First-principles data

* Ca15CuO16 (C2/m): r2SCAN0 (remark: the magnetic order is undecided) net magnetic moment μ 0.00 μB per atom